First-principles data

Crystal & Symmetry & System & Functional & Result \\
\hline
ZnBeTe2 & R3m & +1.5% biaxial strain in the (0001) plane & PBEsol & lowest ω_opt(Γ) (< 0 if imaginary) 52.81 1/cm; mean κ_lat (T = 300 K) 20.60 W/m·K; κ_L (⊥ c, 300 K) 21.43 W/m·K; lattice thermal conductivity parallel to c (300 K) 18.94 W/m·K; average κ_L at 300 K (isotopically pure) 22.11 W/m·K \\
Y4Sb2PSe & P2/m & - & r2SCAN+rVV10 & electronic density of states N(E_F) with SO coupling 0.24 per eV per atom \\
UBeRbS4 & P21/m & - & r2SCAN & Bader volume averaged over Rb sites 28.2 Å^3; Bader volume averaged over Be sites 1.9 Å^3; Bader volume averaged over U sites 18.3 Å^3; Bader volume averaged over S sites 29.2 Å^3 \\
AlMo2TiC2 & P63/mmc & - & r2SCAN & one-dimensional rms displacement of Ti atoms at 298 K 0.051 Å; one-dimensional rms displacement of Mo atoms at 298 K 0.052 Å; one-dimensional rms displacement of Al atoms at 298 K 0.077 Å; one-dimensional rms displacement of C atoms at 298 K 0.058 Å \\
Sb5O7I & P-62c & - & r2SCAN+rVV10 & energy separation between the two highest valence bands 0.14 eV \\
Sn2Pd2Mg2Sr & R-3m & - & r2SCAN & magnitude of C_Q(Mg) 4.26 MHz; max. NQR freq. (Mg) 1.28 MHz; palladium electric field gradient (V_zz) 0.46 ×10²¹ V/m²; quadrupole asymmetry parameter for palladium 0.00; magnitude of C_Q(Pd) 7.42 MHz; max. NQR freq. (Pd) 2.23 MHz \\
Fe2Zr2Si2C & C2/m & - & r2SCAN & 11 component of the elastic stiffness tensor in Voigt notation 323 GPa; 12 component of the elastic stiffness tensor in Voigt notation 122 GPa; 13 component of the elastic stiffness tensor in Voigt notation 67.8 GPa; 22 component of the elastic stiffness tensor in Voigt notation 270 GPa; 23 component of the elastic stiffness tensor in Voigt notation 141 GPa; 33 component of the elastic stiffness tensor in Voigt notation 262 GPa \\
LiHSO4 & P21/c & (010) surface, ending in Li (out of LiO) over O (out of LiO) and O, from the bulk band edges & HSE06 & E_vac − E_CBM 0.57 eV \\